First-principles data

tetragonal CsCl2 in I4/mmm by HLE16 → mean high-frequency relative permittivity 2.664, long-wavelength index of refraction (isotropic average) 1.632, optical anisotropy Δn (ne − no) 0.659
Ag2B2SeTe3 in C2, +3% biaxial strain in the (001) plane, other dimensions held by PBEsol (remark: doubtful) → mean high-frequency relative permittivity 11.41, long-wavelength index of refraction (isotropic average) 3.378
half-Heusler CoNbGe by LDA → mean high-frequency relative permittivity 22.22, long-wavelength index of refraction (isotropic average) 4.714, optical anisotropy Δn (ne − no) 0.000
orthorhombic Al2GaAs3 in Cmc21 by PBEsol (remark: doubtful) → mean high-frequency relative permittivity 10.53, lattice thermal conductivity (κxx + κyy + κzz)/3 at 300 K 28.96 W m-1 K-1, average lattice thermal conductivity of the isotopically pure crystal at 300 K 29.20 W m-1 K-1, long-wavelength index of refraction (isotropic average) 3.246